First-principles data

crystal	symmetry	method	result
Ta2IrC2 (tantalum iridium carbide)	No. 139	DFT (PBEsol)	unit cell volume 117.9 Å³; number of atoms in the cell 10; volume per atom 11.79 Å³
BaRhSO6	No. 149	MACE-MPA-0 (machine-learned potential)	cell volume V (Z = 1) 124.9 Å³
In2AlGaN4 (indium aluminum gallium nitride)	No. 6	SevenNet-0 (machine-learned potential)	volume of the unit cell (16 atoms) 216.4 Å³; volume per atom 13.53 Å³
Ba5Nb4O15 (barium niobium oxide)	No. 164	DFT (r2SCAN)	cell volume (24 atoms) 345.8 Å³; volume per atom 14.41 Å³
Nb-Pt-Al compound Nb2PtAl3	No. 194	DFT (PBEsol)	volume of the unit cell 184.8 Å³; number of formula units Z 2; volume per atom 15.40 Å³
Pb2TiSnO6 (lead titanium tin oxide)	No. 123	DFT (PBE)	unit-cell volume 132.6 Å³; number of formula units Z 1; volume per atom 13.26 Å³
ThS3 (thorium sulfide)	No. 11	DFT-LDA	conventional cell volume (8 atoms) 193.7 Å³; volume per atom 24.22 Å³
Ba2AgAu	P21/m	DFT (r2SCAN)	cell volume V (Z = 2) 278.3 Å³; volume per atom 34.79 Å³